First-principles data

r2SCAN+rVV10 gives the (001) face of tetragonal In₂AsP [I4̄2d] (terminated by half a plane of In, with AsP beneath) a surface formation energy of 1.0 J/m².

r2SCAN+rVV10 with HSE06 band edges predicts that Mn on Al's site in CaAl2Te4 [P4/nbm] (site 2c at 0.75 0.25 0, in the growth that favours it most) has a formation energy at the VBM for charge state -1 of 1.42 eV.

r2SCAN+rVV10 predicts that tetragonal Rb₂CeBr₂Cl₄ [I4/mmm] has a distance to the convex hull of 12 meV per atom, a cohesive energy (E_coh) of 3.79 eV per atom and a mass per unit volume of 3.54 g cm⁻³.

optB86b-vdW predicts that trigonal CoSF [P3m1] has an atomic volume of 13 Å3/atom.

DFT-r2SCAN gives monoclinic Ti₄Ru₃Cu₃ [P2₁/m] (remark: the magnetic order is undecided) a total magnetic moment per atom of 0.0 Bohr magnetons per atom.

r2SCAN+rVV10 gives amorphous Ge22S78 (remark: a learned potential made the glass; this method failed its lab check; its conductivities tend to be low) a κAF(300 K) of 0.167 W/(m K) and a thermal diffusivity at 300 K of 0.131 mm²/s.

DFT-r2SCAN gives rhombohedral Li₃BaMnN₃ [R3̄] a distance to the convex hull of 25 meV per atom, a cohesive energy (E_coh) of 3.74 eV per atom and a mass per unit volume of 4.19 g cm⁻³.

rev-vdW-DF2 gives tetragonal Ca₂AuAg [P4/mmm] a minimum optical phonon frequency ω_min at the Γ point (imaginary modes negative) of 44.26 1/cm.

r2SCAN+rVV10 predicts that Pt3Ag [P4/mmm] has a density of electronic states g(E) within roughly 0.2 eV on either side of the Fermi level of 1.329 states/eV per atom and a Fermi velocity averaged over the Fermi surface of 3.217 10⁵ m/s.

r2SCAN, for the best-conducting or the mean polarisation predicts that Ba6Sb3O2 [I4/mmm] has an Epl of the lowest plasmon mode (best-conducting or average polarization) of 0.98 eV.

r2SCAN+rVV10 gives rhombohedral Rb₄La₃ScSe₈ [R3̄m] an in-plane (ab) hole effective mass of 0.71 m_0 and a mh* (∥ c) of 3.6 m_0.

DFT-r2SCAN predicts that AgNbO3 [Pm-3m] has an average Bader charge of Ag of 0.74 e, an average Bader charge of Nb of 2.92 e and an average Bader charge of O of -1.22 e.

r2SCAN with HSE06 band edges gives a B-for-Ga substitution (BGa) in orthorhombic RuGa₂ [Fddd] (under the most favorable growth conditions for the defect) an E_form (EF at midgap) of 1.57 eV.

DD-RSH-CAM with spin-orbit coupling gives trigonal LuGeSe₃ [P3̄1m] a calculated difference between the lowest direct and fundamental band gaps (E_dir − Eg) in DD-RSH-CAM of 0.00 eV.

DFT-r2SCAN gives omega-phase titanium a root mean square atomic displacement (Ti, ∥ c, 298 K) of 0.072 Å and a root-mean-square displacement of titanium perpendicular to the c axis at 298 K of 0.079 Å.

r2SCAN+rVV10 predicts that MgCrO4·11H2O [P-1] has a calculated VBM–CBM gap of 3.4 eV.

DFT-r2SCAN gives orthorhombic Ca₃Ni₃Si₂ [Pnma] a plasma frequency ωp of 2.27 eV, an rms Fermi velocity ⟨v_F²⟩^(1/2) of 2.73 ×10⁵ m/s, an interconnect figure of merit ρλ of 28.2 ×10⁻¹⁶ Ω m², a minimum plasma frequency of 1.14 eV, a Drude plasma energy (maximum over directions) of 3.18 eV and a ρ × λ (best axis) of 14.8 ×10⁻¹⁶ Ω m².

DFT-r2SCAN predicts that cuspidine-type Gd₄Ga₂O₉ has a linear pressure coefficient of Eg of 28.8 meV/GPa, a calculated slope of Eg versus the natural logarithm of volume of -3.37 eV, a calculated dE_g^dir/d ln V of -3.37 eV, a volume dependence of the magnetic moment, ∂ln m/∂ln V of 0.01 and a B of 117 GPa.

r2SCAN+rVV10 predicts that triclinic C₁₁H₁₁NO₆ [P1̄] has a me* of 8.90 m_0.

r2SCAN shifted to the HSE06 gap predicts that tetragonal Li₆BeZrF₁₂ [I4₁/amd] has a n(0) of 1.43, an electronic contribution to the dielectric constant of 2.05, a 589 nm refractive index of 1.44, a Δn (long-wavelength limit) of 0.007, a Δn at 589 nm of 0.007 and an Abbe's number of 100.

DFT-r2SCAN predicts that hexagonal NiSe [P63/mmc] has a total magnetic moment per atom of 0.0 Bohr magnetons per atom.

DFT-r2SCAN predicts that tetragonal InGeNbO₆ [P4₂nm] has a me* of 1.00 m_0.

DFT-r2SCAN gives monoclinic tungstia (WO₃) [P2₁/c] ([001]–[010] shear strain: +2.4%) a minimum optical phonon frequency ω_min at the Γ point (imaginary modes negative) of 54.32 1/cm.

r2SCANh predicts that Ag2HgSnSe2S2 [C2] has a total magnetic moment per atom of 0.0 Bohr magnetons per atom.